{"formula": "trigonal Ag2NiO2", "sg": "#164", "xc": "DFT (PBEsol)", "total spin moment [μB per formula unit]": 0.00}